Calculated properties

r2SCAN+rVV10 predicts that S$_{6}$ScTlZr in C2/c has a unit-cell volume of 788.0 Å³ and a number of atoms in the cell of 36. r2SCAN meta-GGA predicts that ScVTa2O8 in P2 has a conventional cell volume (12 atoms) of 136.2 Å³ and a volume per atom of 11.35 Å³. r2SCAN+D3(BJ)-ATM predicts that CGeSi$_{2}$ in P$\bar{4}$m2 has a unit cell volume (4 atoms) of 59.72 Å³. SevenNet-0 (machine-learned potential) gives Sn3Si in I-42d a volume of the unit cell of 413.7 Å³, a number of atoms in the cell of 16 and a volume per atom of 25.85 Å³. r2SCAN+rVV10 gives C10H14CrN2NaO8 in C2/c a conventional cell volume (Z = 4) of 1247 Å³. DFT (PBEsol) gives AgAl$_{2}$HgO$_{4}$ in P$\bar{6}$m2 a volume of the unit cell (8 atoms) of 92.47 Å³ and a volume per atom of 11.56 Å³. r2SCAN+D3(BJ) predicts that O$_{8}$Sr$_{2}$Zr$_{3}$ in C2/m has a cell volume V of 396.4 Å³, a number of formula units Z of 2 and a volume per atom of 15.25 Å³. r2SCAN meta-GGA gives Mn6Zn2CN in Fm-3m, no. 225 (remark: doubtful: two programs disagree under PBEsol) a cell volume V of 503.6 Å³, a number of formula units Z of 4 and a volume per atom of 12.59 Å³. PET-OMat-S (machine-learned potential) gives LiMg$_{7}$ in P$\bar{6}$m2 a unit cell volume of 177.3 Å³, a number of atoms in the cell of 8 and a volume per atom of 22.16 Å³. r2SCAN+rVV10 predicts that As$_{3}$Ga$_{3}$InP in R3m has a unit-cell volume (hexagonal axes) of 557.7 Å³ and a number of formula units Z of 3. r2SCAN+rVV10 gives LiN$_{3}$Th$_{2}$ in Immm a cell volume of 198.5 Å³ and a number of formula units Z of 2. rev-vdW-DF2 predicts that CF$_{8}$Si in P$\bar{4}$3m has a volume of the conventional unit cell (Z = 1) of 161.7 Å³ and a volume per atom of 16.17 Å³. r2SCAN meta-GGA predicts that Nb5Cu in P4/mmm has a unit cell volume of 101.8 Å³ and a number of atoms in the cell of 6. r2SCAN meta-GGA gives Li2Al3AsS4 in P1 a volume of the conventional unit cell of 203.8 Å³ and a number of atoms in the cell of 10. TPSS predicts that BaGe$_{2}$NiRh in I$\bar{4}$m2 has a cell volume of 202.6 Å³ and a number of formula units Z of 2. SevenNet-l3i5 (machine-learned potential) predicts that Sc2CoAlGe in C2/m has a conventional cell volume (20 atoms) of 350.3 Å³. DFT (PBE) gives GeSc$_{2}$Se$_{2}$Te$_{2}$ in Imm2 a volume of the unit cell (Z = 2) of 378.3 Å³. r2SCAN meta-GGA gives La2ScAlO6 in R-3 a cell volume (hexagonal axes, Z = 3) of 362.3 Å³. r2SCAN meta-GGA gives AlGaInSb$_{3}$ in Cc a cell volume V (Z = 4) of 745.2 Å³. HSE06 hybrid DFT predicts that AsCd$_{2}$Sb$_{3}$SiSn in P1 has a unit cell volume of 246.3 Å³, a number of formula units Z of 1 and a volume per atom of 30.79 Å³. r2SCAN meta-GGA gives GaSiTa$_{4}$ in I422 a conventional cell volume (Z = 2) of 196.6 Å³ and a volume per atom of 16.39 Å³. r2SCAN+U gives BiCu2O4 in I41/a a unit cell volume of 325.1 Å³, a number of atoms in the cell of 28 and a volume per atom of 11.61 Å³. r2SCAN+rVV10 gives ZnAl2SnO6 in Cm a unit cell volume of 1637 Å³ and a number of formula units Z of 16. DFT (PBE) predicts that Al$_{8}$Cu$_{2}$Ni$_{5}$Ru in Cmmm has a volume of the conventional unit cell of 401.8 Å³ and a number of atoms in the cell of 32.